{"formula": "MnRh5", "sg": "Amm2", "xc": "r²SCAN", "volume [Å³ per atom]": 13.7}
{"formula": "SrBi2Nb2O9", "sg": "Cmc21", "xc": "r²SCAN with HSE06 band edges", "p type limit above valence band [eV]": 1.75, "n type limit below conduction band [eV]": 0.49}
{"formula": "CsAu3Se2", "sg": "P-3m1", "xc": "r²SCAN with spin–orbit coupling", "undoped Seebeck coefficient (a, 900 K) [μV/K]": -180, "undoped Seebeck coefficient (c, 900 K) [μV/K]": -581}
{"formula": "Fe2CoIr6", "sg": "P-31m", "case": "+4.5% biaxial strain in the (0001) plane, other dimensions held", "xc": "PET-OMat-S (machine-learned potential)", "lowest optical phonon at the zone centre (negative if imaginary) [cm⁻¹]": 61.73}
{"formula": "KNaMgGeO4", "sg": "Pca21", "xc": "r²SCAN+rVV10", "volume [Å³ per atom]": 13.8}
{"formula": "Ta4Nb3Pd", "sg": "P4/mmm", "xc": "r²SCAN", "formation energy [eV per atom]": -0.07}
{"formula": "CaGdCuS3", "sg": "Cmcm", "xc": "r²SCAN shifted to the HSE06 gap", "refractive index at long wavelengths": 2.48, "electronic permittivity": 6.17, "refractive index at 589 nm": 2.65, "birefringence at long wavelengths": 0.081, "birefringence at 589 nm": 0.088, "onset of direct absorption at 1 per μm [eV]": 2.73}
{"formula": "Mg2NiPd", "sg": "Fm-3m", "case": "on the lattice of Mg2NiCu", "xc": "LDA", "remark": "without LO-TO splitting", "highest zone-center phonon [cm⁻¹]": 330}
{"formula": "ErFe2Si2", "sg": "I4/mmm", "case": "-1% biaxial strain in the (001) plane", "xc": "PBEsol", "volume [Å³ per atom]": 14.2}
{"formula": "amorphous Ga51Si29W20 oxide", "xc": "r²SCAN+rVV10", "remark": "a learned potential made the glass; this method failed its lab check; its conductivities tend to be low", "Allen-Feldman thermal conductivity at 300 K [W/(m K)]": 0.519, "thermal diffusivity at 300 K [mm²/s]": 0.268}
{"formula": "ZrSnO4", "sg": "Cmmm", "case": "temperature: 300", "xc": "Boltzmann equation in the hybrid HSE06", "mean lattice thermal conductivity at 300 K by the Boltzmann equation in HSE06 [W/(m K)]": 30.41, "lattice thermal conductivity in its worst direction at 300 K by the Boltzmann equation in HSE06 [W/(m K)]": 24.82, "ratio of the best direction's lattice thermal conductivity to the worst's at 300 K by the Boltzmann equation in HSE06": 1.62, "mean width of the phonons, as a share of their frequency, at 300 K by the Boltzmann equation in HSE06 [%]": 1.26, "share of the lattice thermal conductivity that is tunnelling between modes at 300 K by the Boltzmann equation in HSE06 [%]": 0.99}
{"formula": "Ti2InS", "sg": "R3m", "xc": "r²SCAN", "states at the Fermi level [per eV per atom]": 0.81}